Simulation summary

| formula | symmetry | case | functional | remark | net spin moment [μB per atom] |
|---|---|---|---|---|---|
| AgFeSe2 | I-42d | on the lattice of AgFeS2 | r2SCAN+rVV10 | - | 0.00 |
| α-selenium(I) bromide | - | - | r2SCAN+rVV10 | - | 0.00 |
| trigonal Al<sub>6</sub>ON<sub>3</sub> | P3m1, #156 | - | DFT-r2SCAN | - | 0.00 |
| monoclinic Y(SeO<sub>3</sub>)F | P2<sub>1</sub>/c, #14 | - | r2SCAN+rVV10 | - | 0.00 |
| rhombohedral Li<sub>2</sub>Mo<sub>3</sub>Te<sub>4</sub> | R3, #146 | - | r2SCAN+rVV10 | - | 0.00 |
| PbFCl-type NdSeF | - | (1 0 0) surface plane, 4.0 Å slab | TM | - | 1.00 |
| monoclinic Ni<sub>5</sub>Ge | P2/m, #10 | - | DFT-PBEsol | doubtful | 0.15 |
| orthorhombic PrNi<sub>5</sub>P<sub>2</sub> | Immm, #71 | - | DFT-r2SCAN | 4f moments left out | 0.00 |
| orthorhombic Ti<sub>5</sub>MnIr<sub>6</sub> | Immm, #71 | - | DFT-r2SCAN | - | 0.00 |
| Na2Ta7Nb2C9 | I4/mmm | - | DFT-r2SCAN | - | 0.00 |
| cubic RbAu<sub>4</sub>Sb<sub>12</sub> | Im-3, #204 | - | r2SCAN+rVV10 | - | 0.00 |
| tetragonal MnGeP<sub>2</sub> (manganese germanium phosphide) | I-42d, #122 | - | r2SCAN0 | in its own antiferromagnetic order | 0.00 |
| orthorhombic CuGaCrO<sub>4</sub> | C222<sub>1</sub>, #20 | - | r2SCAN+U | - | 0.00 |
| NiPd3 | I4/mmm | - | DFT-r2SCAN | - | 0.51 |
| tetragonal RbKCu<sub>2</sub>F<sub>6</sub> | I422, #97 | at p = 4 GPa | DFT (LDA) | doubtful | 0.20 |
| bixbyite yttrium(III) oxide | - | - | DFT-HSE06 | - | 0.00 |